Computed values

formula & symmetry & functional & remark & calculated least direct gap [eV] \\
\hline
I₆In₂NdRb & R3 & HSE & 4f levels left out & 2.96 \\
monoclinic ZnCdAs$_4$ & #7 & HSE & - & 1.67 \\